Simulation summary

crystal & space group & system & method & theoretical bandgap [eV] \\
\hline
CsBaPtAu & F-43m & - & HSE06 & 0.0 \\
ZrPtSi & Pnma & - & HSE03 & 0.0 \\
Ti3CoPd2Ge3 & Amm2 & (110) surface, 7.1 Å film & r2SCAN & 0.0 \\
CsKSnI6 & Cm & - & HSE06 & 1.1 \\